Computed values

compound  symmetry  functional  strong-absorption onset (α = 10 μm⁻¹) [eV]  reflectance R at λ = 589 nm [%]  optical constant n at 589 nm  optical extinction coefficient at a wavelength of 589 nm  optical constant n at 193 nm  optical extinction coefficient at a wavelength of 193 nm  experiment
Pd2Si2TiZr  R3m, rhombohedral  HSE06  2.010  50.40  5.733  0.949  2.003  2.194  -
wurtzstannite copper zinc tin sulfide  -  M08-HX  4.599  15.47  2.296  0.000  2.608  0.771  Cu2ZnSnS4 (I-4): refractive index = 1.912 (at 193.7 nm, 300 K, spectroscopic ellipsometry)
AuCl6Cs2Rh  Fm-3m, cubic  r²SCAN  1.370  47.04  2.047  2.485  1.758  0.265  -
La2O6PbSr  R-3, rhombohedral  PBEsol  3.032  16.29  2.353  0.000  1.861  1.537  -
AlHfIrMg  F-43m, cubic  HSE06  2.369  41.75  4.652  0.056  1.815  3.107  -
F8LuSrY  C2, monoclinic  PBEsol  7.992  5.842  1.637  0.000  1.828  0.000  -